Computed values

Q: What does DFT (PBEsol) give for K2Ag4Cl4IBr (Pm)?
A: The conduction-band effective mass is 0.43 m0.

Task: estimate the DFT-LDA result for C1 Ge1 (R$\bar{3}$m) (uniaxial strain ε = +3% along [1$\bar{1}$00]) (remark: doubtful).
Answer: conduction-band effective mass 0.34 m0

Task: estimate the GLLB-SC result for cubic K$_{3}$Bi.
Answer: conduction-band effective mass 0.16 m0

Q: What does DFT-LDA give for HfSiC2 (R3m) (+2% uniaxial strain along [0001]) (remark: doubtful)?
A: The conduction-band effective mass is 0.60 m0.